DFT results

Within r2SCAN, the 193Ir Mössbauer spectrum of tetragonal SrIrAlSi2 (I-4m2, #119) is found to have an Ir isomer shift δ (vs. Ir metal) of -0.09 mm/s.

Within r2SCAN, the 193Ir Mössbauer spectrum of orthorhombic BaIrSi (Cmce, #64) is found to have an Ir isomer shift δ (vs. Ir metal) of 0.85 mm/s.

Within r2SCAN, the 193Ir Mössbauer spectrum of V6RuIr (Amm2) is found to have an Ir isomer shift δ (vs. Ir metal) of 2.09 mm/s.

Within r2SCAN, the 193Ir Mössbauer spectrum of hexagonal Hf2Cr3Ir (P63/mmc, #194) is found to have an Ir isomer shift δ (vs. Ir metal) of 1.78 mm/s.

Within r2SCAN, the 193Ir Mössbauer spectrum of Hf2NbIr (P4/mmm) is found to have an Ir isomer shift δ (vs. Ir metal) of 1.31 mm/s.

Within r2SCAN, the 193Ir Mössbauer spectrum of tetragonal Mn6FeIr (P4/mmm, #123) is found to have an Ir isomer shift δ (vs. Ir metal) of 0.98 mm/s.

Within r2SCAN, the 193Ir Mössbauer spectrum of Y2IrCu (Fm-3m) is found to have an Ir isomer shift δ (vs. Ir metal) of 2.05 mm/s and a quadrupolar splitting for Ir of 0.00 mm/s.

Within r2SCAN, the 193Ir Mössbauer spectrum of tetragonal La4IrZn3 (P4/mmm, #123) is found to have an Ir isomer shift δ (vs. Ir metal) of 2.18 mm/s.

The 193Ir Mössbauer spectrum of tetragonal CoIrAl2 (P4/mmm, #123) was studied in r2SCAN, where its Ir isomer shift δ (vs. Ir metal) equals -0.29 mm/s.

Within r2SCAN, the 193Ir Mössbauer spectrum of orthorhombic Ni2IrSi (Fmmm, #69) is found to have an Ir isomer shift δ (vs. Ir metal) of 0.02 mm/s.

Within r2SCAN, the 193Ir Mössbauer spectrum of hexagonal Zr9Mo4Ir (P63/mmc, #194) is found to have an Ir isomer shift δ (vs. Ir metal) of 3.18 mm/s.

The 193Ir Mössbauer spectrum of monoclinic TaCoIr (C2/m, #12) was studied in r2SCAN, where its Ir isomer shift δ (vs. Ir metal) equals 1.56 mm/s.

The 193Ir Mössbauer spectrum of orthorhombic MnIrPt14 (Amm2, #38) was studied in r2SCAN, where its Ir isomer shift δ (vs. Ir metal) equals -0.44 mm/s.

The 193Ir Mössbauer spectrum of orthorhombic CsRb2IrCl6 (Pmmn, #59) was studied in r2SCAN+rVV10, where its Ir isomer shift δ (vs. Ir metal) equals -2.02 mm/s.

Within r2SCAN, the 193Ir Mössbauer spectrum of rhombohedral RbLi6IrO6 (R-3m, #166) is found to have an Ir isomer shift δ (vs. Ir metal) of -0.14 mm/s.

Within r2SCAN, the 193Ir Mössbauer spectrum of Y2IrGa6 (C2/m) is found to have an Ir isomer shift δ (vs. Ir metal) of -0.31 mm/s.

Within r2SCAN, the 193Ir Mössbauer spectrum of orthorhombic Y3RhIr2InSn2 (Amm2, #38) is found to have an Ir isomer shift δ (vs. Ir metal) of 1.05 mm/s.

The 193Ir Mössbauer spectrum of orthorhombic CeIrAl (Pnma, #62) was studied in r2SCAN, where its Ir isomer shift δ (vs. Ir metal) equals 1.76 mm/s.

Within r2SCAN, the 193Ir Mössbauer spectrum of hexagonal Mg2Ni3Ir (P63/mmc, #194) is found to have an Ir isomer shift δ (vs. Ir metal) of 1.27 mm/s.

Within r2SCAN, the 193Ir Mössbauer spectrum of Y3RuIr2In2Sn (Amm2) is found to have an Ir isomer shift δ (vs. Ir metal) of 1.27 mm/s.

The 193Ir Mössbauer spectrum of tetragonal Ba2Rh3IrGe4 (P-4m2, #115) was studied in r2SCAN, where its Ir isomer shift δ (vs. Ir metal) equals -0.37 mm/s.

The 193Ir Mössbauer spectrum of orthorhombic Rb2TlIrCl6 (Pmmn, #59) was studied in r2SCAN+rVV10, where its Ir isomer shift δ (vs. Ir metal) equals -2.01 mm/s.

The 193Ir Mössbauer spectrum of tetragonal Mg2Rh2IrZn5 (P4/mbm, #127) was studied in r2SCAN, where its Ir isomer shift δ (vs. Ir metal) equals -1.38 mm/s.

The 193Ir Mössbauer spectrum of trigonal NaTlIrF6 (P-31c, #163) was studied in r2SCAN, where its Ir isomer shift δ (vs. Ir metal) equals -1.81 mm/s.

The 193Ir Mössbauer spectrum of La6RuIr2Cl3 (C2/m) was studied in r2SCAN+rVV10, where its Ir isomer shift δ (vs. Ir metal) equals 3.80 mm/s.

The 193Ir Mössbauer spectrum of monoclinic CrIrTe4 (C2/m, #12) was studied in r2SCAN+rVV10, where its Ir isomer shift δ (vs. Ir metal) equals -0.60 mm/s.